| formula | symmetry | case | theory | remark | result |
|---|---|---|---|---|---|
| melt-quenched amorphous Hf26.9Al6.7Si5.9O30.3N30.3 | - | - | r2SCAN+rVV10 | a learned potential made the glass; this method failed its lab check; its conductivities tend to be low | harmonic Allen-Feldman heat conductivity at 300 K 0.724 W/(m·K); thermal diffusivity (300 K) 0.307 mm²/s |
| monoclinic B2O9S2 | #5 | - | r2SCAN+rVV10 | - | formation energy relative to the convex hull 0.0 meV/atom; cohesive energy 5.20 eV per atom; mass per unit volume 2.81 g/cc |
| RbCoZrS3 | P21/m | - | r2SCAN | - | formation energy relative to the convex hull 0.0 meV/atom; cohesive energy 4.78 eV per atom; mass per unit volume 3.90 g/cc |
| orthorhombic CsF2H4N | #62 | F_i center, host decomposition products as atomic reservoirs | r2SCAN with HSE06 band edges | - | formation energy in the 0 charge state with the Fermi level at the valence band maximum 3.09 eV; formation energy in the -1 charge state with the Fermi level at the valence band maximum 5.95 eV |
| monoclinic Ag3La4Ni2 | #10 | - | r2SCAN | - | bulk elastic modulus 55 GPa |
| triclinic C7H5Br2NO2 | #2 | - | r2SCAN+rVV10 | - | electron effective mass m* 11.00 m_0 |
| BeO(10-10)/TiO2(110) (P42/mnm) junction, coincidence cell 2 | - | - | r2SCAN+rVV10 | - | work of separation W_sep 0.354 J/m2; closest atomic contact across the interface 1.87 Å; interface dipole potential 1.04 eV |
| triclinic Bi2La4O9 | #1 | - | r2SCAN | - | constant-volume specific heat capacity at 298 K 0.288 J g⁻¹ K⁻¹ |